Compound, Symmetry, Theory, Remark, Total magnetization per formula unit [μ_B]
platinum difluoride (PtF2), "P42/mnm, No. 136", DFT-r2SCAN, -, 0.00
CeThNi4Al2, "P-6m2, No. 187", DFT-r2SCAN, -, 0.00
Tl3Y3UTe8, "R-3m, No. 166", r2SCAN+rVV10, -, 2.00
GaGeF7, "P-1, No. 2", r2SCAN+rVV10, -, 0.00
Ga5Al3GeO14, R3, DFT-r2SCAN, -, 0.00
MnFeNi4, "Pmmm, No. 47", r2SCAN+rVV10, another spin order may be lower, 9.15
K3F2, "P-3m1, No. 164", r2SCAN+rVV10, -, 0.00
MnTl2Bi2, "Ibam, No. 72", DFT-r2SCAN, -, 0.00